First-principles data

- TaRuN2 (space group Pmma, orthorhombic): optB86b-vdW volume of the conventional unit cell (Z = 2) 81.70 Å³